Calculated properties

[r2SCAN] tetragonal ordered LaRhGe0.5Si0.5 in P4mm: 450 nm reflectance = 50 %, 550 nm reflectance = 46 %, 633 nm reflectance = 45 %, 650 nm reflectance = 45 %
[r2SCAN] monoclinic NiAuSb4 in P21/c: imaginary part of the interband dielectric function at 0.5 eV = 38, imaginary part of the interband dielectric function at 0.75 eV = 28, imaginary part of the interband dielectric function at 1 eV = 40, imaginary part of the interband dielectric function at 1.25 eV = 48, imaginary part of the interband dielectric function at 1.5 eV = 43, imaginary part of the interband dielectric function at 2 eV = 40
[r2SCAN] monoclinic YScHf2P4 in P2/m: DOS at E_F with SOC = 0.36 per eV per atom, cohesive energy with SOC = 5.80 eV atom⁻¹
[r2SCAN+U] colquiriite-type LiCaNiF6: one-dimensional r.m.s. amplitude of vibration of lithium atoms at 298 K = 0.124 Å, one-dimensional r.m.s. amplitude of vibration of calcium atoms at 298 K = 0.093 Å, one-dimensional r.m.s. amplitude of vibration of nickel atoms at 298 K = 0.084 Å, one-dimensional r.m.s. amplitude of vibration of fluorine atoms at 298 K = 0.116 Å
[r2SCAN] SrCoMnN2 in R3 (remark: the magnetic order is undecided): highest magnetic moment on any atom = 2.64 Bohr magnetons, magnetisation μ_0M = 0.22 T, absolute spin polarisation at the Fermi level = 100 %, energy by which FM order is favored over the best competing order = -137 meV per magnetic atom
[r2SCAN] monoclinic Ce6Pa4O19 in Cm: Pa–O nearest-neighbor distance = 2.17 Å, Ce–O nearest-neighbor distance = 2.35 Å
[MS-PBEl] HfVSe3Te in Cm: magnetic moment per atom = 0.22 μ_B/atom
[r2SCAN+SOC] triclinic Ca5Mo2N7 in P-1, p-type conduction (remark: The undoped crystal's own electrons and holes change the coefficient by 10 μV/K or more up to 10¹⁸ per cm³ at 900 K, and the second set's often at heavier doping and lower temperature too. Those values hang on the gap, and on giving electrons and holes the same relaxation time. r2SCAN usually makes a gap too narrow. HSE06 gives these bands a gap of 2.20 eV; The holes are so heavy that they may hop rather than move in bands, which the calculation assumes): highest power factor normalised by the relaxation time at 300 K = 5.3 ×10¹⁰ W/(m K² s), highest power factor normalised by the relaxation time at 600 K = 4.9 ×10¹⁰ W/(m K² s), highest power factor normalised by the relaxation time at 900 K = 3.9 ×10¹⁰ W/(m K² s)